Simulation summary

r²SCAN gives SrRhGe₃ (space group #107) a states at the Fermi level per eV per atom of its element (Sr 4d) of 0.22, a states at the Fermi level per eV per atom of its element (Rh 4d) of 0.39, a states at the Fermi level per eV per atom of its element (Ge 4s) of 0.045 and a states at the Fermi level per eV per atom of its element (Ge 4p) of 0.27.

r2SCAN+SOC gives conduction electrons in scandium orthovanadate (ScVO₄) (space group #13) a highest power factor over relaxation time (300 K) of 16 ×10¹⁰ W/(m K² s), a highest power factor over relaxation time (600 K) of 27 ×10¹⁰ W/(m K² s) and a highest power factor over relaxation time (900 K) of 30 ×10¹⁰ W/(m K² s).

HSE predicts that KS₉ (space group #15) has a theoretical least direct gap of 2.83 eV.

r2SCAN+U gives Li₄AgCu₃F₁₂ (space group #204) a plasma frequency of 0.99 eV, a rms Fermi velocity of 0.82 ×10⁵ m/s, a resistivity times mean free path of 44.4 ×10⁻¹⁶ Ω m² and a spin polarisation of current of 100 %.

GGA-PBEsol gives a Co dopant on a Pd site (6-fold site) in Pd₂Ge₃ (space group #62) (6.25% Co-doped) a density of states within about 0.4 eV of the Fermi level of 0.277 states/eV per atom.

r²SCAN gives Ga₈As₇N (space group #216) an electrons per atom (filled shells, Ga 4s) of 1.0, a band centre from the Fermi level (filled shells, Ga 4s) of -7.08 eV, an electrons per atom (filled shells, Ga 4p) of 1.7, a band centre from the Fermi level (filled shells, Ga 4p) of -4.20 eV, an electrons per atom (filled shells, As 4s) of 1.4 and a band centre from the Fermi level (filled shells, As 4s) of -11.00 eV.

SevenNet-0 (machine-learned potential) predicts that Ag2Ga2SSe3 (space group C2) (+1.6% biaxial strain in the (001) plane) has a lowest optical phonon at the zone centre (negative if imaginary) of 33.88 cm⁻¹.

r²SCAN gives ScFeIn₅ (space group #123) an electrons per atom (filled shells, In 5p) of 2.1 and a band centre from the Fermi level (filled shells, In 5p) of -3.50 eV.

HSE06+BSE predicts that CsK₂InCl₆ (space group #146) (biaxially strained by -2% in the (0001) plane) has a binding energy of the lowest direct exciton of 1.963 eV, an energy of the lowest bright exciton of 3.800 eV and a refractive index at 589 nm with excitons of 1.737.

r²SCAN gives NiPd₆Cu (space group #123) a plasma frequency of 5.77 eV, a rms Fermi velocity of 4.11 ×10⁵ m/s, a lowest plasma frequency of 5.56 eV and a highest plasma frequency of 5.88 eV.

r²SCAN predicts that amorphous Al71Si29 oxide (remark: a learned potential made the glass) has a formation energy of -3.044 eV/atom.

GGA-PBEsol gives tungsten(VI) sulfide (WS₃) (space group #221) (+1% [111] uniaxial strain) (remark: doubtful: the k-mesh, or the interpolation on it, may be too coarse) a volume of 25 Å³/atom.

r²SCAN gives Sr5Ga6O14 (space group P21/c) a bulk modulus of 97 GPa.

r²SCAN gives Sc₄Pd₇Ga₆ (space group #229) a wavelength (dip in reflectance) of 420 nm and a reflectance (dip in reflectance) of 39 %.

r²SCAN predicts that La₅In₂Ge₂ (space group #64) has a states at the Fermi level per eV per atom of its element (La 5d) of 0.97, a states at the Fermi level per eV per atom of its element (La 4f) of 0.095, a states at the Fermi level per eV per atom of its element (In 5s) of 0.038, a states at the Fermi level per eV per atom of its element (In 5p) of 0.75, a states at the Fermi level per eV per atom of its element (Ge 4s) of 0.018 and a states at the Fermi level per eV per atom of its element (Ge 4p) of 0.27.

r²SCAN predicts that Mn₂WSi (space group #123) has a field gradient Vzz (Mn) of -4.87 ×10²¹ V/m², a field gradient's asymmetry (Mn) of 0.00, a quadrupole coupling size (Mn) of 38.9 MHz, a highest NQR line (Mn) of 11.7 MHz, a field gradient Vzz (W) of 17.4 ×10²¹ V/m² and a field gradient's asymmetry (W) of 0.00.

r2SCAN with HSE06 band edges gives Pt₃Ru on an amorphous SiO₂ substrate (remark: a learned potential made the glass; doubtful) a hole barrier of 4.21 eV.

r2SCAN+rVV10 gives BaBiAlSe₄ (space group #11) an energy above hull of 75 meV/atom, a cohesive energy of 3.96 eV/atom, a density of 5.68 g/cm³ and a formation energy with spin-orbit coupling of -1.163 eV/atom.

GGA-PBEsol predicts that BaPdO3 (space group P63mc) has an elastic constant C44 of 11.89 GPa, a highest zone-centre vibration of the computed cell of 601.5 cm⁻¹, a Poisson's ratio (Hill average) of 0.323, a longitudinal speed of sound in a polycrystal of 4.057 km/s, a transverse speed of sound in a polycrystal of 2.075 km/s and an elastic Debye temperature of 281.9 K.

r²SCAN gives Nb₂VAu₉ (space group #164) a volume of 18 Å³/atom.

r²SCAN predicts that Na2Ti3O7 (space group P21/m) has a bulk modulus of 105 GPa.

r²SCAN gives BaAuZnGe2 (space group I-4m2) a states at the Fermi level per eV per atom of its element (Ba 5d) of 0.34, a states at the Fermi level per eV per atom of its element (Au 5d) of 0.11, a states at the Fermi level per eV per atom of its element (Zn 3d) of 0.011, a states at the Fermi level per eV per atom of its element (Ge 4s) of 0.026 and a states at the Fermi level per eV per atom of its element (Ge 4p) of 0.37.

r2SCAN+SOC predicts that Hf2CrPd (space group P4/mmm) has an orbital moments (spins along c, Cr) of -0.057 μB, an orbital moments (spins along c, Pd) of 0.004 μB, an orbital moments (spins along a, Cr) of -0.053 μB and an orbital moments (spins along a, Pd) of -0.001 μB.

PBEsol+D3(BJ) predicts that Ga₂SiS (110) (space group #122) (d_slab = 11.7 Å) has a theoretical band gap of 1.0 eV.

MACE-MPA-0 (machine-learned potential) gives Zn₇Sn (space group #225) a volume of 17 Å³/atom.

GGA-PBEsol predicts that HfZr₂Pt₄Bi₄ (space group #121) (under +1.12% shear between [100] and [001]) has an energy relative to the unstrained cell of 0.423 meV/atom and a shear stress of 0.508 GPa.

HSE gives Sr₃Ca₂LuAlSn₅O₁₈ (space group #11) a density of 6.46 g/cm³ and an energy above competing phases of 98 meV/atom.

SG4 predicts that Si substituting for Ga (next to 12 Ga) in HfGa7 (space group Fm-3m) (1 in 28) (remark: doubtful: it includes the strain energy of another functional's geometry) has a substitution energy of 0.5 eV.

band alignment (HSE06, as a correction to r2SCAN+rVV10) gives BeZnAsI (001) (space group #11) a margin for making hydrogen at pH 7 by HSE06 of 0.71 eV, a margin for making oxygen at pH 7 by HSE06 of 0.26 eV and a limiting margin for splitting neutral water by HSE06 at the most stable face of 0.26 eV.

r²SCAN gives TaFe₉Al₂ (space group #123) a quadrupole coupling size (Al) of 0.415 MHz and a highest NQR line (Al) of 0.125 MHz.

r²SCAN predicts that NaLiReF₆ (space group #163) has a site moments (Re) of 1.49 μB and a site moments (F) of 0.07 μB.

PET-MAD-S 1.6 (machine-learned potential) gives ScMo₂Si₂ (space group #127) a lowest optical phonon at the zone centre (negative if imaginary) of 124.9 cm⁻¹.